Simulation summary

orthorhombic TaTiW14 (space group Cmmm)
functional: DFT (r2SCAN)
unscreened Drude plasma frequency ħω_p: 5.98 eV
minimum unscreened plasma energy over polarizations: 5.83 eV
Q_LSP (−ε′/ε″) at 633 nm: 0.06
total solar absorptance of an opaque surface: 37 %
T_lum (film thickness 10 nm): 19 %
width of the photon-energy range with hyperbolic dispersion: 0.00 eV

rhombohedral Br2ITl (space group R-3m)
functional: r2SCAN+rVV10
main component Vzz of the EFG tensor at Tl: 1.80 ×10²¹ V/m²
EFG asymmetry parameter η at the Tl site: 0.00
main component Vzz of the EFG tensor at I: 180 ×10²¹ V/m²
EFG asymmetry parameter η at the I site: 0.00
absolute value of the nuclear quadrupole coupling constant of iodine: 2987 MHz
highest pure quadrupole resonance frequency of iodine: 896 MHz

tetragonal CuH4Na3 (space group I-42m)
functional: hybrid DFT (HSE06)
net magnetization: 0.00 μ_B/atom

tetragonal B2FeO4 (space group I-4)
functional: r2SCAN+U
net magnetization: 0.00 μ_B/atom

trigonal Mo4S5Se3 (space group P3m1)
functional: r2SCAN+D3(BJ)
lowest zone-centre optic mode frequency (negative when imaginary): 19.89 cm⁻¹

tetragonal AlGa2Sb3 (space group I-4m2), Sb_Al, growth conditions giving the lowest defect formation energy
functional: r2SCAN+rVV10 with HSE06 band edges
formation energy in the -4 charge state with the Fermi level at the valence band maximum: 7.33 eV

tetragonal Ag2GaInS4 (space group I-4), Mg_Ga
functional: r2SCAN with HSE06 band edges
(0/-) level relative to the valence band maximum: 0.10 eV
(0/-) level's depth below the conduction band minimum: 1.73 eV

NaAsS2 (space group C2/c), (100) surface, 13.2 Å film
functional: DFT (r2SCAN)
VBM depth below vacuum: 5.21 eV